Simulation summary

According to Boltzmann equation in r2SCAN+U, CrSbO4 [Cmmm] (remark: without scattering by spins) has a maximum-to-minimum directional phonon thermal conductivity ratio at room temperature from r²SCAN+U of 2.17, a r2SCAN+U phonon thermal conductivity at room temperature in the direction of poorest heat conduction of 34.8 W/m·K and a Tr(κ$_{ph}$)/3 at room temperature from the phonon Boltzmann equation at the r2SCAN+U level of 52.05 W/m·K.